Cl5K3Zn (I4/mcm, tetragonal)
functional: r2SCAN+rVV10
energy above hull: 0.0 meV/atom
cohesive energy: 3.26 eV/atom
density: 2.50 g/cm³